1. CrNbO$_4$ (chromium niobate) (space group C2/m, No. 12), temperature: 300, mass of: Nb, mass: 180.9: Boltzmann equation in r2SCAN+U, with Nb's mass set to 180.9 mean width of the phonons, as a share of their frequency, at 300 K by the Boltzmann equation in r2SCAN+U, with one element's mass changed 1.00 %, share of the lattice thermal conductivity that is tunnelling between modes at 300 K by the Boltzmann equation in r2SCAN+U, with one element's mass changed 1.14 %, share of the heat-carrying phonons' scattering that is by four-phonon collisions at 300 K by the Boltzmann equation in r2SCAN+U, with one element's mass changed 3.4 %, free path beyond which half of the heat is carried at 300 K by the Boltzmann equation in r2SCAN+U, with one element's mass changed 99.9 nm